Calculated properties

r2SCAN+rVV10 predicts that PrDyYb2S6 (P21/m) (remark: 4f levels left out) has a states at Fermi level of 0.48 per eV per atom, an unenhanced Sommerfeld coefficient of 11.4 mJ/(mol K²), a density of 6.07 g/cm³, a net moment without the 4f moments of Pr and Dy of 0.00 μB per formula unit and a formation energy with spin-orbit coupling of -2.269 eV/atom.
PBEsol+DMFT predicts that CdScRhPt (F-43m) has an electronic heat capacity coefficient γ of 7.352 mJ/(mol K²).
DFT (r2SCAN) gives LaCoSi (P21/c) an energy above hull of 38 meV/atom, a cohesive energy of 5.05 eV/atom, a states at Fermi level of 0.43 per eV per atom, an unenhanced Sommerfeld coefficient of 3.03 mJ/(mol K²) and a density of 6.38 g/cm³.
PBEsol+DMFT predicts that L12 TiIr3 (Pm-3m) has an electronic heat capacity coefficient γ of 7.052 mJ/(mol K²).
PBEsol+DMFT predicts that MnP-type vanadium monosulfide (VS) has an electronic heat capacity coefficient γ of 7.646 mJ/(mol K²).
PBEsol+DMFT predicts that a (10-10) film of Ti3In (about 10 Å thick, with Sn for the outermost In) has an electronic heat capacity coefficient γ of 20.664 mJ/(mol K²).
DFT (r2SCAN) gives CaLa8Co2 (C2/m) an energy above hull of 67 meV/atom, a cohesive energy of 3.89 eV/atom, a states at Fermi level of 0.94 per eV per atom, an unenhanced Sommerfeld coefficient of 24.3 mJ/(mol K²) and a density of 5.88 g/cm³.
PBEsol+DMFT predicts that FeNi2Te4 (C2/m) (+1% biaxial strain parallel to (100), zero out-of-plane strain) has an electronic heat capacity coefficient γ of 21.973 mJ/(mol K²).
PBEsol+DMFT predicts that B27 titanium monosilicide (TiSi) (applied [010]–[001] shear of +1.5%) has an electronic heat capacity coefficient γ of 1.336 mJ/(mol K²).
PET-OMAD-S (machine-learned potential) gives Be3RuTi4 (Im-3m) a mean linear thermal expansion coefficient at 300 K of 8.703 10⁻⁶/K, a mean Grüneisen parameter at 300 K of 1.415, a heat capacity at constant pressure at 300 K of 168.80 J/(mol K) and an entropy at 298.15 K of 174.48 J/(mol K).
DFT (r2SCAN) gives Pd2CuZn (P4/mmm) an energy above hull of 9 meV/atom, a cohesive energy of 3.80 eV/atom, a states at Fermi level of 0.17 per eV per atom, an unenhanced Sommerfeld coefficient of 1.60 mJ/(mol K²) and a density of 10.5 g/cm³.
PBEsol+DMFT predicts that LaTi2Zn (P4/mmm) has an electronic heat capacity coefficient γ of 10.608 mJ/(mol K²).
PBEsol+DMFT predicts that CrAg3Se4 (P-43m) has an electronic heat capacity coefficient γ of 56.352 mJ/(mol K²).
DFT (r2SCAN) predicts that MgAu4Zn3 (P4/mmm) has an energy above hull of 7 meV/atom, a cohesive energy of 2.80 eV/atom, a states at Fermi level of 0.24 per eV per atom, an unenhanced Sommerfeld coefficient of 4.48 mJ/(mol K²), a density of 13.06 g/cm³ and a formation energy with spin-orbit coupling of -0.331 eV/atom.
DFT (r2SCAN) predicts that ScCoZn (P-62m) has an energy above hull of 142 meV/atom, a cohesive energy of 3.61 eV/atom, a states at Fermi level of 0.78 per eV per atom, an unenhanced Sommerfeld coefficient of 5.52 mJ/(mol K²) and a density of 6.10 g/cm³.
DFT (r2SCAN) gives La6AgSn (I4/mmm) an energy above hull of 60 meV/atom, a cohesive energy of 4.00 eV/atom, a states at Fermi level of 0.76 per eV per atom, an unenhanced Sommerfeld coefficient of 14.32 mJ/(mol K²), a density of 6.75 g/cm³ and a formation energy with spin-orbit coupling of -0.285 eV/atom.